Simulation summary

## manganese cobalt silicide Mn3Co8Si5 (space group Pm-3m)
r2SCAN results
formation energy: -0.48 eV/atom